DFT results

Formula; Space group; Functional; Remark; Result
Zr3Y4O12; P1; r²SCAN; signs depend on the cell's orientation; "linear electrooptic coefficient r11 (electronic only) 0.12 pm/V; linear electrooptic coefficient r13 (electronic only) -0.07 pm/V; linear electrooptic coefficient r53 (electronic only) 0.11 pm/V; linear electrooptic coefficient r12 (electronic only) 0.09 pm/V; linear electrooptic coefficient r22 (electronic only) 0.10 pm/V; linear electrooptic coefficient r23 (electronic only) 0.01 pm/V"
SnCuLa3Se7; P63; r2SCAN and r2SCAN+rVV10; signs depend on the cell's orientation; "linear electrooptic coefficient r51 (electronic only) -1.09 pm/V; linear electrooptic coefficient r13 (electronic only) -1.06 pm/V; linear electrooptic coefficient r41 (electronic only) 0.00 pm/V; linear electrooptic coefficient r33 (electronic only) 0.83 pm/V"
GaBiO3; Cm; r²SCAN; signs depend on the cell's orientation; "linear electrooptic coefficient r62 (electronic only) 1.18 pm/V; linear electrooptic coefficient r11 (electronic only) 1.20 pm/V; linear electrooptic coefficient r42 (electronic only) -0.69 pm/V; linear electrooptic coefficient r21 (electronic only) 1.14 pm/V; linear electrooptic coefficient r33 (electronic only) -0.39 pm/V; linear electrooptic coefficient r31 (electronic only) -0.19 pm/V"
Ba3Ge6O9N4; P3; r²SCAN; signs depend on the cell's orientation; "linear electrooptic coefficient r51 (electronic only) 0.07 pm/V; linear electrooptic coefficient r41 (electronic only) 0.00 pm/V; linear electrooptic coefficient r33 (electronic only) 0.17 pm/V; linear electrooptic coefficient r22 (electronic only) 0.17 pm/V; linear electrooptic coefficient r13 (electronic only) 0.07 pm/V; linear electrooptic coefficient r11 (electronic only) -0.20 pm/V"
La2O4; Amm2; r²SCAN; signs depend on the cell's orientation; "linear electrooptic coefficient r13 (electronic only) 0.56 pm/V; linear electrooptic coefficient r42 (electronic only) -0.70 pm/V; linear electrooptic coefficient r33 (electronic only) -0.27 pm/V; linear electrooptic coefficient r51 (electronic only) 0.63 pm/V; linear electrooptic coefficient r23 (electronic only) -0.64 pm/V"
AgBi(SeO4)2; I-4; r²SCAN; signs depend on the cell's orientation; "linear electrooptic coefficient r13 (electronic only) 1.13 pm/V; linear electrooptic coefficient r51 (electronic only) 1.16 pm/V; linear electrooptic coefficient r41 (electronic only) 0.01 pm/V; linear electrooptic coefficient r63 (electronic only) 0.01 pm/V"
W2MoTe6; P3m1; r2SCAN and r2SCAN+rVV10; signs depend on the cell's orientation; "linear electrooptic coefficient r33 (electronic only) -0.32 pm/V; linear electrooptic coefficient r22 (electronic only) -0.10 pm/V; linear electrooptic coefficient r51 (electronic only) 0.04 pm/V; linear electrooptic coefficient r13 (electronic only) 0.01 pm/V"
orthorhombic lead antimonate; Ima2; r²SCAN; signs depend on the cell's orientation; "linear electrooptic coefficient r23 (electronic only) 0.24 pm/V; linear electrooptic coefficient r33 (electronic only) -0.15 pm/V; linear electrooptic coefficient r42 (electronic only) 0.24 pm/V; linear electrooptic coefficient r13 (electronic only) -0.21 pm/V; linear electrooptic coefficient r51 (electronic only) -0.21 pm/V"